GGA-PBE run on Nb2ZrO6 (space group Immm, no. 71) finished: unit-cell volume = 192.0 Å³, number of formula units Z = 2
r²SCAN run on Ti4MnMoNi2 (space group P4/mmm, no. 123) finished: unit-cell volume (8 atoms) = 111.0 Å³
r²SCAN run on Ge3Si2C (space group I-4m2, no. 119) finished: unit-cell volume = 216.2 Å³, number of atoms in the cell = 12, volume per atom = 18.01 Å³
MACE-MPA-0 (machine-learned potential) run on Ag2LaCu (space group F-43m, no. 216) finished: unit-cell volume (16 atoms) = 350.8 Å³, volume per atom = 21.92 Å³
GGA-PBEsol run on Rb2SeBr6 (space group Fm-3m, no. 225) finished: unit-cell volume = 1147 Å³, number of formula units Z = 4
r²SCAN+rVV10 run on Mg5P2Te2 (space group P-4m2) finished: unit-cell volume (Z = 1) = 240.6 Å³
r²SCAN run on Ba2SrAl2SnO9 (space group P-3m1) finished: unit-cell volume (Z = 1) = 185.8 Å³, volume per atom = 12.39 Å³
HISS run on SrPtSn (space group P4/nmm) finished: unit-cell volume = 162.7 Å³, number of formula units Z = 2
WC run on In2GaSbAs2 (space group Imm2, no. 44) finished: unit-cell volume = 346.2 Å³, number of formula units Z = 2, volume per atom = 28.85 Å³
r²SCAN run on SrLaCo (space group Cmcm, no. 63) finished: unit-cell volume (12 atoms) = 404.7 Å³
SOGGA11 run on ScSbSe (space group I4/mmm, no. 139) finished: unit-cell volume = 279.1 Å³, number of atoms in the cell = 12
PET-OMat-S+D3(BJ) (machine-learned potential) run on InGaSSe2 (space group R3m, no. 160) finished: unit-cell volume (hexagonal axes) = 365.2 Å³, number of atoms in the cell = 15, volume per atom = 24.35 Å³
r²SCAN run on LaRh2In3 (space group P6/mmm, no. 191) finished: unit-cell volume = 129.9 Å³, number of formula units Z = 1
r²SCAN+rVV10 run on YAgTe2 (space group P-421m, no. 113) finished: unit-cell volume = 234.5 Å³, number of formula units Z = 2
r²SCAN run on ThAuSi (space group P-6m2) finished: unit-cell volume = 66.84 Å³, number of atoms in the cell = 3
rVV10 run on GeSc2Se4 (space group R3m, no. 160) finished: unit-cell volume (hexagonal axes, 21 atoms) = 527.3 Å³
r²SCANh run on Cs3Hf3Ge3SbO16 (space group R3m, no. 160) finished: unit-cell volume (hexagonal axes, 78 atoms) = 1639 Å³
r²SCAN run on Ti4N (space group C2/m, no. 12) finished: unit-cell volume (10 atoms) = 144.9 Å³
r²SCAN+U+rVV10 run on Cu2(HCO3)(NO3)3 (space group P21) finished: unit-cell volume (Z = 2) = 447.6 Å³
PET-OMat-S (machine-learned potential) run on Ir5Ni2Si2Ge2 (space group P3m1, no. 156) finished: unit-cell volume (11 atoms) = 156.2 Å³, volume per atom = 14.20 Å³
MACE-MPA-0 (machine-learned potential) run on HfZr2Ti2N5 (space group R3m) finished: unit-cell volume (hexagonal axes) = 332.6 Å³, number of formula units Z = 3
PET-OMat-S (machine-learned potential) run on Co2Sb3 (space group R-3c, no. 167) finished: unit-cell volume (hexagonal axes, Z = 6) = 584.7 Å³
r²SCANh run on LiLa3Ti2O9 (space group P21/c) finished: unit-cell volume (60 atoms) = 727.2 Å³
HSE run on NbRu5 (space group P-62m, no. 189) finished: unit-cell volume (6 atoms) = 83.54 Å³
PET-OMat-S+D3(BJ) (machine-learned potential) run on Mo2TeS3 (space group Cm, no. 8) finished: unit-cell volume = 460.0 Å³, number of formula units Z = 4
r²SCAN run on NiVO3 (space group Cmcm, no. 63) finished: unit-cell volume (20 atoms) = 271.9 Å³
GGA-PBEsol run on InAl2As2Bi (space group P3m1, no. 156) finished: unit-cell volume = 163.4 Å³, number of atoms in the cell = 6
GFN1-xTB (tight binding) run on GeSi7 (space group R3, no. 146) finished: unit-cell volume (hexagonal axes) = 491.7 Å³, number of formula units Z = 3
r²SCAN run on VCoB3 (space group Cmcm, no. 63) finished: unit-cell volume = 154.0 Å³, number of atoms in the cell = 20
PET-OMAD-S (machine-learned potential) run on hcp Ca (space group P63/mmc, no. 194) finished: unit-cell volume = 81.24 Å³, number of atoms in the cell = 2, volume per atom = 40.62 Å³
rev-vdW-DF2 run on moschelite (HgI) finished: unit-cell volume = 283.5 Å³, number of atoms in the cell = 8, volume per atom = 35.43 Å³
r²SCAN+D3(BJ) run on Na3LiCl4 (space group P-43m, no. 215) finished: unit-cell volume (8 atoms) = 211.0 Å³, volume per atom = 26.38 Å³